## triclinic FMnO₃Ta (space group P1̄, triclinic)
r2SCAN+U results
a-axis electron effective mass: 1.1 m0
effective electron mass along a direction 7° from [010]: 7.3 m0
m_e* (7° from c*): 23 m0